{"formula": "Zn3In2O6", "sg": "P1", "xc": "DFT-r2SCAN", "bulk modulus divided by modulus of rigidity": 3.23, "longitudinal sound velocity [km/s]": 5.77, "shear-wave speed c_s [km/s]": 2.70, "average sound velocity [km/s]": 3.04, "Debye characteristic temperature [K]": 389, "κ_min [W/mK]": 1.1}